Calculated properties

Calculations on triclinic Y3RhAu (P-1) with r²SCAN yield a formation energy of -0.7 eV per atom.

Calculations on trigonal InGaNBi (P3m1) with PET-OMAD-S (machine-learned potential) yield a formation energy of 0.1 eV per atom.

With r²SCAN, we obtain for monoclinic Na3Pd2AuSe4 (Cm) a formation energy of -0.7 eV per atom.

With MS2, we obtain for trigonal CdZn2Se2Te (P3m1) a formation energy of -0.5 eV per atom.

Calculations on orthorhombic MgIn4Ga (Pmmm) with r²SCAN yield a formation energy of 0.0 eV per atom.

With r²SCAN, we obtain for tetragonal CaLa2Mg (P4mm) a formation energy of 0.0 eV per atom.

With LDA, we obtain for rhombohedral SrZrN2 (R-3m) (remark: doubtful: it includes the strain energy of another functional's geometry) a formation energy of -1.7 eV per atom.

Calculations on monoclinic ditungsten trinitride (Cm) with r²SCAN yield a formation energy of -0.6 eV per atom.

With HSE, we obtain for monoclinic GaAlTe3 (Cc) a formation energy of -0.5 eV per atom.

With r2SCAN+rVV10, we obtain for MnNb3S6 (P3m1) a formation energy of -1.2 eV per atom.

Calculations on ZrTi6Ge4 (R-3m) with r²SCAN yield a formation energy of -0.7 eV per atom.

With r²SCAN, we obtain for tetragonal Ta2Ni2Ru (P4/mbm) a formation energy of -0.3 eV per atom.

Calculations on MgScNi (P4/mmm) with LDA (remark: doubtful: it includes the strain energy of another functional's geometry) yield a formation energy of -0.2 eV per atom.

Calculations on SnPtGe (F-43m) with MS0 yield a formation energy of -0.5 eV per atom.

With r²SCAN, we obtain for hexagonal CaLa2HfO6 (P-6m2) a formation energy of -3.5 eV per atom.

When RbCl (Fm-3m) is measured, the formation enthalpy is -435 kJ/mol (NaCl type). With GGA-PBEsol, we obtain for B1 rubidium chloride a formation energy of -2.0 eV per atom.

Calculations on Mn4NiAl5 (P4/mmm) with r²SCAN yield a formation energy of -0.4 eV per atom.

With r²SCAN, we obtain for tetragonal K4RhO5 (I4) a formation energy of -1.3 eV per atom.

Calculations on rhombohedral La3NiRh8 (R-3m) with r²SCAN yield a formation energy of -0.5 eV per atom.

With r2SCAN+rVV10, we obtain for orthorhombic Ti2Au5As2 (Pmc21) a formation energy of -0.4 eV per atom.

With r2SCAN+U, we obtain for tetragonal CuCrTaO6 (P42nm) a formation energy of -2.1 eV per atom.

With r²SCAN, we obtain for triclinic Nb3Cr2In (P-1) a formation energy of 0.1 eV per atom.

Calculations on CaNdNi6 (R3m) with r²SCAN yield a formation energy of -0.2 eV per atom.

Calculations on monoclinic ordered In0.625Al0.375As (Cm) with vdW-DF-cx (remark: doubtful: it includes the strain energy of another functional's geometry) yield a formation energy of -0.3 eV per atom.

Calculations on trigonal Hf3S3Se2Te (P3m1) with HSE (remark: doubtful: it includes the strain energy of another functional's geometry) yield a formation energy of -1.5 eV per atom.

Calculations on trigonal NiCuAs2 (P-3m1) with r²SCAN yield a formation energy of -0.2 eV per atom.

With GGA-PBEsol, we obtain for MgZn2Te3 (Cmc21) a formation energy of -0.5 eV per atom.

Calculations on SrV2F6 (P-31m) with r2SCAN+U yield a formation energy of -3.4 eV per atom.

Calculations on monoclinic Ge2HCl5 (P21/c) with rVV10 yield a formation energy of -0.8 eV per atom.

Calculations on tetragonal MoRu5CoAl5 (I-4m2) with rSCAN (remark: doubtful: it includes the strain energy of another functional's geometry) yield a formation energy of -0.6 eV per atom.

Calculations on orthorhombic In2AmTe4 (Cccm) with r2SCAN+rVV10 yield a formation energy of -0.8 eV per atom.

Calculations on zircon-type LuVO4 (I41/amd) with PBE0 yield a formation energy of -3.1 eV per atom.